| Compound | Space group | Case | Functional | Result | expt. |
|---|---|---|---|---|---|
| Sc2ZrN3 | Immm | - | r2SCAN, harmonic | ratio of upper to lower edge energy of the lowest-energy phonon gap with the r2SCAN meta-GGA (taken as 1 if gapless) 1.09; zero-point vibrational energy (ZPVE) from the r2SCAN meta-GGA 69.1 meV/atom; r2SCAN phonon entropy S_ph(298 K) 94.2 J/(mol K) | - |
| MoSi2(001) surface | Pnma | 4.2 Å thick film | PBEsol+DMFT | γ_el 3.111 mJ/(mol K²) | - |
| HoSF | P4/nmm | - | DFT-r2SCAN | phonon entropy S_ph(50 K) 6.0 J/(mol K); phonon entropy S_ph(100 K) 22.8 J/(mol K); phonon entropy S_ph(200 K) 56.7 J/(mol K); phonon entropy S_ph(298 K) 82.2 J/(mol K); phonon entropy S_ph(600 K) 131.4 J/(mol K); phonon entropy S_ph(1000 K) 168.9 J/(mol K) | - |
| Co(IO3)2 | P2_1 | - | DFT-r2SCAN | constant-volume heat capacity (Cv, 50 K) 39.6 J/(mol K); constant-volume heat capacity (Cv, 100 K) 89.1 J/(mol K); constant-volume heat capacity (Cv, 200 K) 145.8 J/(mol K); constant-volume heat capacity (Cv, 298 K) 175.5 J/(mol K); constant-volume heat capacity (Cv, 600 K) 208.8 J/(mol K); constant-volume heat capacity (Cv, 1000 K) 218.7 J/(mol K) | - |
| SrPtSb | I4_1md | - | r2SCAN+rVV10 | energy above the ground-state hull 0.0 meV/atom; E_coh 4.69 eV atom⁻¹; DOS at E_F 0.35 per eV per atom; band value of the electronic specific heat coefficient 2.46 mJ/(mol K²); theoretical density 8.48 g/cm³; SOC-corrected formation energy -1.036 eV atom⁻¹ | - |
| clinosafflorite (CoAs2) | - | - | DFT-PBEsol | lowest Γ-point phonon frequency excluding acoustic modes (imaginary reported as negative) 100.6 cm⁻¹; average linear CTE at room temperature 7.774 ppm/K; macroscopic Grüneisen parameter at room temperature 1.385; Cp (300 K) 68.40 J/(mol K); entropy (298.15 K) 78.15 J/(mol K) | standard entropy 92.9 J/(mol K) (298 K) |
| Cr7Al | I4/mmm | - | PBEsol+DMFT | γ_el 15.072 mJ/(mol K²) | - |
| GaAl2P3 | C222_1 | - | DFT-PBEsol | lowest Γ-point phonon frequency excluding acoustic modes (imaginary reported as negative) 96.50 cm⁻¹; average linear CTE at room temperature 3.462 ppm/K; macroscopic Grüneisen parameter at room temperature 0.523; Cp (300 K) 126.36 J/(mol K); entropy (298.15 K) 137.28 J/(mol K) | - |
| TiGa2Sn2 | Pn-3m | - | PET-MAD, harmonic, on a structure that the potential relaxed and DFT didn't | ω_upper/ω_lower of the lowest phonon gap (MLIP, 1 if none) 1.6; zero-point energy from a machine-learned potential 28.4 meV/atom; vibrational contribution to the entropy at T = 298 K (ML potential) 184.0 J/(mol K) | - |
| CaCoSi | P4/nmm | - | PBEsol+DMFT | γ_el 5.205 mJ/(mol K²) | - |
| NaCrO(PO4) | C2/c | - | r2SCAN+U | energy above the ground-state hull 7 meV/atom; DOS at E_F 0.04 per eV per atom; band value of the electronic specific heat coefficient 0.80 mJ/(mol K²); theoretical density 3.63 g/cm³ | - |
| Ir2Ga9 | Pc | - | DFT-r2SCAN | energy above the ground-state hull 0.0 meV/atom; E_coh 3.93 eV atom⁻¹; DOS at E_F 0.21 per eV per atom; band value of the electronic specific heat coefficient 5.5 mJ/(mol K²); theoretical density 9.32 g/cm³; SOC-corrected formation energy -0.305 eV atom⁻¹ | Sommerfeld coefficient 6.9 mJ/(mol K²) (Rh2Ga9 type) |
| Tl3BSe3 | P21/m | - | r2SCAN+rVV10 | constant-volume heat capacity (Cv, 50 K) 105.7 J/(mol K); constant-volume heat capacity (Cv, 100 K) 133.7 J/(mol K); constant-volume heat capacity (Cv, 200 K) 151.9 J/(mol K); constant-volume heat capacity (Cv, 298 K) 160.3 J/(mol K); constant-volume heat capacity (Cv, 600 K) 170.1 J/(mol K); constant-volume heat capacity (Cv, 1000 K) 172.9 J/(mol K) | - |
| Ca3PdGa3Sn2 | P-62m | - | PBEsol+DMFT | γ_el 7.281 mJ/(mol K²) | - |
| ZrTi3Cr2Mn3Fe3 | P3m1 | double counting: fixed, bands: pbesol, kelvin: 600 | PBEsol+DMFT at 600 K with a fixed double counting | DMFT magnetic-ion character of the band-edge states (lesser of the two edge values, 0 if there is no gap or a broad band defines it) 0.00 %; electronic heat capacity coefficient by DMFT 71 mJ/(mol K²) | - |
| TiH2 | R-3m | spin-orbit: if heavy | r2SCAN with the coupling to phonons | r2SCAN electronic specific heat coefficient γ, including any spin-orbit correction 3.97 mJ/(mol K²) | TiH2 (phase not stated): Sommerfeld coefficient 4.5 mJ/(mol K²) |
| Sc5Sn3 | P6_3/mcm | - | DFT-r2SCAN | energy above the ground-state hull 0.0 meV/atom; E_coh 4.49 eV atom⁻¹; DOS at E_F 0.62 per eV per atom; band value of the electronic specific heat coefficient 11.76 mJ/(mol K²); theoretical density 5.15 g/cm³; SOC-corrected formation energy -0.754 eV atom⁻¹ | - |
| TlMn3O8 | C2/m | - | r2SCAN+U | energy above the ground-state hull 302 meV/atom; DOS at E_F 0.26 per eV per atom; band value of the electronic specific heat coefficient 7.4 mJ/(mol K²); theoretical density 4.94 g/cm³; SOC-corrected formation energy -1.254 eV atom⁻¹ | - |
| Ca3Y3MgS8 | R-3m | - | DFT-r2SCAN | energy above the ground-state hull 29 meV/atom; E_coh 5.22 eV atom⁻¹; DOS at E_F 0.20 per eV per atom; band value of the electronic specific heat coefficient 6.9 mJ/(mol K²); theoretical density 3.21 g/cm³ | - |
| Zr2TiSi2(100) surface | P4/mbm | 6.8 Å thick film | PBEsol+DMFT | γ_el 22.115 mJ/(mol K²) | - |
| NbP2O7 | P21 | - | DFT-r2SCAN | constant-volume heat capacity (Cv, 50 K) 25 J/(mol K); constant-volume heat capacity (Cv, 100 K) 62 J/(mol K); constant-volume heat capacity (Cv, 200 K) 120 J/(mol K); constant-volume heat capacity (Cv, 298 K) 157 J/(mol K); constant-volume heat capacity (Cv, 600 K) 213 J/(mol K); constant-volume heat capacity (Cv, 1000 K) 234 J/(mol K) | - |
| GaPo | P-6m2 | - | r2SCAN+rVV10 | energy above the ground-state hull 11 meV/atom; E_coh 2.98 eV atom⁻¹; DOS at E_F 0.002 per eV per atom; band value of the electronic specific heat coefficient 0.008 mJ/(mol K²); theoretical density 7.10 g/cm³; SOC-corrected formation energy -0.152 eV atom⁻¹ | - |
| Sc5HfPt6 | Immm | - | DFT-r2SCAN | energy above the ground-state hull 42 meV/atom; E_coh 6.31 eV atom⁻¹; DOS at E_F 0.65 per eV per atom; band value of the electronic specific heat coefficient 18.5 mJ/(mol K²); theoretical density 12.17 g/cm³; SOC-corrected formation energy -1.239 eV atom⁻¹ | - |
| AgGaTe2 | P-4m2 | - | r2SCAN+rVV10 | constant-volume heat capacity (Cv, 50 K) 48.0 J/(mol K); constant-volume heat capacity (Cv, 100 K) 77.2 J/(mol K); constant-volume heat capacity (Cv, 200 K) 92.8 J/(mol K); constant-volume heat capacity (Cv, 298 K) 96.4 J/(mol K); constant-volume heat capacity (Cv, 600 K) 98.8 J/(mol K); constant-volume heat capacity (Cv, 1000 K) 99.6 J/(mol K) | - |